Calculated properties

We ran r²SCAN on rhombohedral Mn2CrSbO6 in #146 and found that its compression modulus is 166 GPa.
When trigonal Ba3Tm2OsO9 in #164 is calculated with r²SCAN, the shortest Os–O distance is 1.93 Å, the shortest Tm–O distance is 2.12 Å and the shortest Ba–O distance is 2.88 Å.